Within r2SCAN+rVV10, 2H-WSe2 (temp. 300 K) is found to have a median speed of heat-carrying phonons along the lowest-κ direction of 1.1 km/s and a median τ of heat-carrying phonons along the direction of lowest κ of 110 ps. Within DFT (r2SCAN), Ba3Si2B6O16 (space group P-1) (temp. 300 K) is found to have a κ-weighted median phonon group velocity for transport along the most conductive direction of 2.3 km/s and a median heat-carrier lifetime in the most thermally conductive direction of 4.9 ps. Ba2CaAl2P4 (space group C2/m) (temp. 600 K) was studied in r2SCAN+rVV10, where its median speed of heat-carrying phonons along the lowest-κ direction equals 2.1 km/s and its median τ of heat-carrying phonons along the direction of lowest κ equals 10 ps. Within DFT (r2SCAN), Sc4BCl6 (space group Pbam) (at 300 K) is found to have a median speed of heat-carrying phonons along the lowest-κ direction of 1.7 km/s and a median τ of heat-carrying phonons along the direction of lowest κ of 21 ps. Within r2SCAN+rVV10, 1T-HfSe2 (space group P-3m1) (at 300 K) is found to have a κ-weighted median phonon group velocity for transport along the most conductive direction of 2.0 km/s and a median heat-carrier lifetime in the most thermally conductive direction of 21 ps. ordered Hg0.2Cd0.8S (space group R3m) (temp. 300 K) was studied in r2SCAN+rVV10, where its median speed of heat-carrying phonons along the lowest-κ direction equals 1.3 km/s and its median τ of heat-carrying phonons along the direction of lowest κ equals 15 ps. Within r2SCAN+rVV10, ScSbSe3 (space group R3m) (at 600 K) is found to have a median speed of heat-carrying phonons along the lowest-κ direction of 1.6 km/s and a median τ of heat-carrying phonons along the direction of lowest κ of 39 ps. Within DFT (r2SCAN), CuRuF6 (space group P-1) (temp. 300 K) is found to have a κ-weighted median phonon group velocity for transport along the most conductive direction of 2.5 km/s and a median heat-carrier lifetime in the most thermally conductive direction of 6.6 ps. Within DFT (r2SCAN), CaAuAs (space group P63/mmc) (temp. 300 K) is found to have a κ-weighted median phonon group velocity for transport along the most conductive direction of 1.5 km/s and a median heat-carrier lifetime in the most thermally conductive direction of 9.2 ps. Within r2SCAN+U, Cr2VO5 (space group I41/amd) (at 300 K) is found to have a median speed of heat-carrying phonons along the lowest-κ direction of 2.8 km/s and a median τ of heat-carrying phonons along the direction of lowest κ of 13 ps. Within DFT (r2SCAN), La2OS2 (space group Pnma) (at 600 K) is found to have a median speed of heat-carrying phonons along the lowest-κ direction of 1.5 km/s and a median τ of heat-carrying phonons along the direction of lowest κ of 11 ps. Gd5As2O10I (space group C2/m) (temp. 300 K) was studied in DFT (r2SCAN), where its median speed of heat-carrying phonons along the lowest-κ direction equals 1.5 km/s and its median τ of heat-carrying phonons along the direction of lowest κ equals 8.4 ps. Within r2SCAN+rVV10, 2H-MoS2 (space group P63/mmc) (temp. 300 K) is found to have a median speed of heat-carrying phonons along the lowest-κ direction of 1.7 km/s and a median τ of heat-carrying phonons along the direction of lowest κ of 110 ps. Within DFT (r2SCAN), Sr2ZnS3 (space group Pnma) (at 300 K) is found to have a median speed of heat-carrying phonons along the lowest-κ direction of 2.0 km/s and a median τ of heat-carrying phonons along the direction of lowest κ of 10 ps. Within DFT (r2SCAN), SrIn2SnO6 (space group R-3) (temp. 300 K) is found to have a κ-weighted median phonon group velocity for transport along the most conductive direction of 2.7 km/s and a median heat-carrier lifetime in the most thermally conductive direction of 16 ps. CsYZnTe3 (space group Cmcm) (temp. 300 K) was studied in r2SCAN+rVV10, where its κ-weighted median phonon group velocity for transport along the most conductive direction equals 1.2 km/s and its median heat-carrier lifetime in the most thermally conductive direction equals 9.9 ps.